First-principles data

Task: estimate the r2SCAN meta-GGA result for Rb$_{2}$Si$_{4}$O$_{9}$ in P6$_{3}$/m.
Answer: net magnetic moment 0.00 μB per formula unit

Q: What does r2SCAN meta-GGA give for RhGe$_{3}$O$_{8}$ in Cmmm?
A: The net moment is 0.00 μB/formula unit.

Task: estimate the HSE06 hybrid DFT result for rhombohedral praseodymium orthoaluminate (remark: 4f moments left out).
Answer: total magnetic moment 0.00 μB/formula unit

Q: What does r2SCAN meta-GGA give for La$_{2}$TiPd$_{9}$ in P4/mmm?
A: The net moment per formula unit is 0.00 μB.

Q: What does PBE0 give for marcasite iron ditelluride?
A: The net moment m per formula unit is 0.00 μ_B.

Task: estimate the r2SCAN+rVV10 result for Li$_{3}$AgZn$_{2}$In$_{2}$Al$_{2}$S$_{10}$ in P1.
Answer: net magnetic moment 0.00 μB per formula unit

Q: What does r2SCAN meta-GGA give for TiW2N3 in P-62c?
A: The net moment m per formula unit is 0.00 μ_B.

Q: What does HSEsol give for Rb2LiP in Cmcm?
A: The M$_{tot}$ is 0.00 μB per formula unit.